Computed values

We ran DFT-r2SCAN on AlCrFeMn (R3m, No. 160) and found that its conventional cell volume (hexagonal axes, 12 atoms) is 154.8 Å³.
We ran DFT-r2SCAN on Sr2AgZn2V3O12 (I41/acd) and found that its conventional cell volume (160 atoms) is 2042 Å³ and its volume per atom is 12.76 Å³.
We ran HSE06+D3(BJ) on TaPt2S3Se3 (P3m1) and found that its conventional cell volume is 170.5 Å³ and its number of atoms in the cell is 9.
When CsGdO2 (P6_3/mmc, No. 194) is calculated with MACE-MPA-0 (machine-learned potential), the conventional cell volume (8 atoms) is 155.3 Å³.
We ran MACE-MPA-0 (machine-learned potential) on CoPdGe2Si2 (R3m) and found that its conventional cell volume (hexagonal axes) is 281.2 Å³ and its number of formula units Z is 3.
We ran r2SCAN+D3(BJ) on SeBr3 (Cm) and found that its conventional cell volume (16 atoms) is 502.7 Å³.
We ran r2SCAN+U on IrNiO4 (Cmmm, No. 65) and found that its conventional cell volume is 124.3 Å³ and its number of formula units Z is 2.
When AlGePr (I4_1md, No. 109) is calculated with DFT-PBEsol, the conventional cell volume (Z = 4) is 259.4 Å³ and the volume per atom is 21.61 Å³.
When GaO3Sb (R3m, No. 160) is calculated with DFT-HSE06, the conventional cell volume (hexagonal axes, Z = 3) is 190.7 Å³.
When CeO4ScSr (Cmc2_1, No. 36) is calculated with r2SCAN+U, the conventional cell volume is 409.1 Å³ and the number of atoms in the cell is 28.
We ran DFT-r2SCAN on OsRe (Pmma, No. 51) and found that its conventional cell volume is 114.6 Å³ and its number of atoms in the cell is 8.
When cubic sodium antimonate (Fd-3m, No. 227) is calculated with DFT-PBE, the conventional cell volume (80 atoms) is 1122 Å³.
When AgAuCuVTe4 (P222) is calculated with PET-MAD-S 1.6 (machine-learned potential), the conventional cell volume (8 atoms) is 236.5 Å³.
When face-centered cubic gold is calculated with DFT (LDA), the conventional cell volume is 66.56 Å³ and the number of atoms in the cell is 4.
We ran PBE0 on potassium hexafluorobismuthate (P312, No. 149) and found that its conventional cell volume is 169.6 Å³ and its number of atoms in the cell is 8.
We ran DFT-PBE on SnO2 (P3221) and found that its conventional cell volume is 164.8 Å³, its number of atoms in the cell is 9 and its volume per atom is 18.32 Å³.